Simulation summary

Ca2GdSiBr3 [P4/mmm] by r2SCAN → volume of the unit cell 206.8 Å³, number of formula units Z 1
aluminum antimonide [P4_2/mnm, No. 136] by PBEsol → conventional cell volume 245.6 Å³, number of formula units Z 4
ordered Hf0.5Ti0.5WO4 [P1, No. 1] by PBEsol → cell volume V (12 atoms) 124.6 Å³
V2TaC [P6_3/mmc, No. 194] by PBEsol → unit cell volume (8 atoms) 99.96 Å³, volume per atom 12.50 Å³
Ni5ZrSc4 [P4/mmm, No. 123] by r2SCAN → cell volume V (Z = 1) 158.0 Å³
La2Al2I [P63/mmc] by r²SCAN+rVV10 → unit cell volume 293.6 Å³, number of atoms in the cell 10
Ga2Ru2Th [Fddd, No. 70] by r2SCAN → volume of the unit cell 750.8 Å³, number of atoms in the cell 40
MoTaS2Se2 [P3m1, No. 156] by r²SCAN+D3(BJ) → unit cell volume (12 atoms) 239.5 Å³
Zr3PbSi4O16 [P-4m2, No. 115] by r²SCAN+rVV10 → unit cell volume (Z = 1) 265.0 Å³, volume per atom 11.04 Å³
Zn2AlNO2 [Cmc21] by PBEsol+D3(BJ) → unit cell volume 265.9 Å³, number of atoms in the cell 24
Lu3ScTe6 [C2/m] by r²SCAN+rVV10 → unit cell volume 1279 Å³, number of atoms in the cell 40
AlGa3N2P2 [Cmm2, No. 35] by PET-OMAD-S (machine-learned potential) → volume of the conventional unit cell 243.4 Å³, number of formula units Z 2, volume per atom 15.21 Å³
Al4CuGdGe2 [C2/m, No. 12] by MACE-MPA-0 (machine-learned potential) → volume of the conventional unit cell (16 atoms) 307.8 Å³, volume per atom 19.24 Å³
Ba2Si5N8 [Pmn2_1, No. 31] by r2SCAN → cell volume V 378.3 Å³, number of formula units Z 2, volume per atom 12.61 Å³
GaZn2CuTe4 [P222_1, No. 17] by r2SCAN → unit cell volume (Z = 2) 446.9 Å³, volume per atom 27.93 Å³
Zn2Pd3Hf [P4/mmm, No. 123] by r2SCAN → volume of the unit cell (6 atoms) 93.15 Å³
NbEu3O6 [P2_1/c, No. 14] by r2SCAN → unit-cell volume (20 atoms) 286.0 Å³
LiGe2As2 [R-3m, No. 166] by rev-vdW-DF2 → unit cell volume (hexagonal axes, Z = 3) 303.8 Å³
Sc2H2IBr3 [P3m1, No. 156] by LDA → cell volume V (8 atoms) 149.5 Å³
AuKH2 [R-3m, No. 166] by r²SCAN+D3(BJ) → cell volume (hexagonal axes, Z = 3) 248.1 Å³
Cd3Pt [P4/mmm, No. 123] by PET-OMAD-S (machine-learned potential) → unit cell volume 74.25 Å³, number of formula units Z 1
gallium arsenate [P-42_1m, No. 113] by r²SCAN+rVV10 → volume of the unit cell 112.9 Å³, number of atoms in the cell 12, volume per atom 9.410 Å³
BiFeO4 [I4_1md, No. 109] by r2SCAN → unit cell volume (24 atoms) 295.5 Å³, volume per atom 12.31 Å³
HfSnO4 [Cmmm, No. 65] by MACE-MPA-0 (machine-learned potential) → volume of the unit cell (Z = 2) 152.3 Å³, volume per atom 12.69 Å³